Computed values

When Zr4NO (Cmmm) is calculated with PBEsol, the conventional cell volume is 188.0 Å³ and the number of atoms in the cell is 12.